Calculated properties

At the DFT (r2SCAN) level, YRuPdGe2 in I-4m2 shows a reflectance (λ = 450 nm) of 39 %, a reflectance (λ = 550 nm) of 43 %, a reflectance (λ = 633 nm) of 58 % and a reflectance (λ = 650 nm) of 60 %. At the DFT (r2SCAN) level, the Ba-Mg-Zn-Al compound Ba2Mg6ZnAl in R-3m, rhombohedral shows a reflectance (λ = 450 nm) of 67 %, a reflectance (λ = 550 nm) of 66 %, a reflectance (λ = 633 nm) of 67 % and a reflectance (λ = 650 nm) of 66 %. At the DFT (r2SCAN) level, FeNi2 in Cmcm shows a reflectance (λ = 450 nm) of 62 %, a reflectance (λ = 550 nm) of 65 %, a reflectance (λ = 633 nm) of 66 % and a reflectance (λ = 650 nm) of 65 %. According to DFT (r2SCAN), ScOs3B4 (scandium osmium boride) in Cmcm, orthorhombic has a reflectance (λ = 450 nm) of 46 %, a reflectance (λ = 550 nm) of 49 %, a reflectance (λ = 633 nm) of 47 % and a reflectance (λ = 650 nm) of 46 %. At the r2SCAN+rVV10 level, La4P3 (lanthanum phosphide) in I-43d, cubic shows a reflectance (λ = 450 nm) of 30 %, a reflectance (λ = 550 nm) of 29 %, a reflectance (λ = 633 nm) of 36 % and a reflectance (λ = 650 nm) of 36 %. At the DFT (r2SCAN) level, La4CuN (lanthanum copper nitride) in Pmmn, orthorhombic shows a reflectance (λ = 450 nm) of 47 %, a reflectance (λ = 550 nm) of 52 %, a reflectance (λ = 633 nm) of 53 % and a reflectance (λ = 650 nm) of 53 %. At the DFT (r2SCAN) level, the Na-Zn compound NaZn13 in Fm-3c, cubic shows a reflectance (λ = 450 nm) of 72 %, a reflectance (λ = 550 nm) of 70 %, a reflectance (λ = 633 nm) of 72 % and a reflectance (λ = 650 nm) of 73 %. According to DFT (r2SCAN), Nb4InC2Bi in P-6m2, hexagonal has a reflectance (λ = 450 nm) of 52 %, a reflectance (λ = 550 nm) of 52 %, a reflectance (λ = 633 nm) of 55 % and a reflectance (λ = 650 nm) of 56 %.